* rhombohedral Pt<sub>3</sub>Te<sub>4</sub>(0001) on a cubic C(111) substrate, fit 2: r2SCAN+rVV10 closest atomic contact across the interface 2.32 Å
* BiC<sub>3</sub>Ti<sub>4</sub>(11-20) (R-3m, #166), 7.9 Å thin film: mBEEF N(E) within ~0.2 eV of E<sub>F</sub> 0.612 states/eV per atom
* Ni2GeO4 (I41/amd), Pt substituting for Ni, 1 in 8: HSE06 calculated largest energy gap near the Fermi level 1.900 eV, calculated HOMO-LUMO gap 1.900 eV, total magnetic moment per cell 14 μ_B, maximum local spin moment 1.722 μ_B
* Ag<sub>2</sub>In<sub>4</sub>Sr<sub>3</sub> (C2/m, #12): r2SCAN reflectivity at 450 nm 50 %, reflectivity at 550 nm 64 %, reflectivity at 633 nm 65 %, reflectivity at 650 nm 65 %
* BaCaZn (P4/nmm, #129): r2SCAN+rVV10 zz component of the Ba electric-field-gradient tensor in its principal axis system -4.83 ×10²¹ V/m², Ba-site field-gradient asymmetry parameter 0.00, size of the Ba NMR quadrupolar coupling C<sub>Q</sub> 27.5 MHz, highest Ba NQR frequency 13.8 MHz, zz component of the Ca electric-field-gradient tensor in its principal axis system 0.98 ×10²¹ V/m², Ca-site field-gradient asymmetry parameter 0.00
* Nb2VAlB8 (P6/mmm): r2SCAN bare Drude plasma energy 5.36 eV, smallest principal value of unscreened ħω_p 4.80 eV, lowest plasmon frequency 23.95 eV, total solar absorptance of an opaque surface 40 %, visible transmittance T<sub>vis</sub> at a film thickness of 10 nm 23 %, spectral extent of optical hyperbolicity 0.00 eV
* PbSn3Te4 (Cmmm): PET-OMat-S (machine-learned potential) softest optical mode frequency at q = 0 (negative if unstable) -35.44 1/cm
* CdMgSeTe (R3m, #160), holes: HSE06+SOC 300 K Seebeck coefficient when doped to 1e+18 carriers per cubic centimeter 431 μV/K, 300 K Seebeck coefficient when doped to 1e+19 carriers per cubic centimeter 241 μV/K, 300 K Seebeck coefficient when doped to 1e+20 carriers per cubic centimeter 87 μV/K, 300 K Seebeck coefficient when doped to 1e+21 carriers per cubic centimeter 20 μV/K
* CuRuO4 (Pnc2): vdW-DF-cx density ρ 6.28 g cm⁻³, decomposition energy ΔE<sub>d</sub> (compound minus competing phases) 26 meV per atom, total DOS at the Fermi energy 0.41 per eV per atom
* BiIn<sub>2</sub>IrO<sub>8</sub> (Cmmm, #65), 300 K: r2SCAN median mean free path Λ of thermal energy carriers 57 nm, median phonon group velocity (heat-carrying modes) 2.9 km/s, median heat-carrier lifetime 18 ps
* BaPdF4 (I4/mcm), Ba 3d core level, reference: barium, in space group 229: r2SCAN binding energy E<sub>B</sub> (E<sub>VBM</sub> = 0) 779.07 eV, shift in binding energy -1.43 eV, core-level shift excluding final-state screening -4.10 eV, final-state relaxation component of ΔBE 2.66 eV
* TiNb2Mn3 (P4/mmm), +3.6% uniaxial strain along [001]: PBEsol+DMFT maximum PM-phase persistent d-shell moment 0.293 μ_B, max. d-shell μ<sub>inst</sub> 1.921 μ_B, quasiparticle mass enhancement 1.389